DFT results

Formula, Space group, Functional, Exchange stiffness A [pJ/m]
CdRuEuH₆, F4̄3m, r²SCAN+U, 0.15
TiEuF₆, Fm3̄m, r²SCAN+U, 0.09